DFT results

Within r2SCAN meta-GGA, Sc6Zr2O (space group C2/m, #12) is found to have a magnetic moment of 0.00 μB/atom.

SrSe2 (space group I4/mcm, #140) was studied in r2SCAN+rVV10, where its volume equals 27.3 Å³/atom.

Within r2SCAN meta-GGA, Ta3MoTc3 (space group Cmmm, #65) is found to have a bulk modulus of 272 GPa.

ZnInAlSe4 (space group I-4, #82) was studied in r2SCAN+rVV10 and r2SCAN, where its strongest infrared line equals 343 cm-1, its strongest infrared line's intensity equals 648 km/mol, its total infrared intensity equals 1640 km/mol and its highest polar longitudinal frequency equals 385 cm-1.